Computed values

rhombohedral silver tantalate (#161), (101̄1) slab, a half layer of AgO termination above O
functional: r²SCAN
surface energy γ̄ (mean of top and bottom surfaces): 1.01 J m⁻²
mean tensile surface stress averaged over in-plane directions: 0.7 N/m